Simulation summary

Compound & Space group & Case & Method & Absorption coefficient α at λ = 1550 nm from the HSE06 band structure [per μm] & HSE06 high-frequency dielectric constant in the independent-particle approximation \\
\hline
CdSiAsP & I2₁2₁2₁ & wavelength: 1550 & HSE06 with independent particles & 0 & 9.13 \\